DFT results

hexagonal BeB2C2 (P6_3/mmc) | DFT-r2SCAN | volume of the unit cell 156.0 Å³ | number of formula units Z 4
rock-salt CdTe (Fm-3m) | DFT-PBE | cell volume (8 atoms) 230.1 Å³ | volume per atom 28.76 Å³
tetragonal RbGa3 (I-4m2) | DFT-r2SCAN | unit cell volume 592.8 Å³ | number of atoms in the cell 24
rhombohedral Lu2TeS (R3m) | BEEF-vdW | unit cell volume (hexagonal axes) 282.3 Å³ | number of formula units Z 3
rhombohedral SnSc6Te10 (R-3m) | rVV10 | volume of the conventional unit cell (hexagonal axes) 1586 Å³ | number of formula units Z 3 | volume per atom 31.09 Å³
Ba2VO3F3 (Cm) | DFT-r2SCAN | volume of the unit cell 269.5 Å³ | number of formula units Z 2
K4Na5Lu9O18 (C2/m) | DFT-PBEsol | unit-cell volume 1006 Å³ | number of formula units Z 2
Be2Zn (Fd-3m) | SCAN | unit cell volume (Z = 8) 234.1 Å³ | volume per atom 9.756 Å³
monoclinic InGaSb2 (Cm) | PET-MAD-S 1.6 (machine-learned potential) | cell volume V 511.5 Å³ | number of formula units Z 4
trigonal PdCu3Ga2 (P-3m1) | DFT-r2SCAN | unit cell volume 78.12 Å³ | number of atoms in the cell 6 | volume per atom 13.02 Å³
orthorhombic Nb3Ru5Ni4 (Pmmm) | DFT-r2SCAN | volume of the conventional unit cell (12 atoms) 161.2 Å³
monoclinic AlIn7P6As2 (C2) | DFT-PBE | unit-cell volume 843.7 Å³ | number of formula units Z 2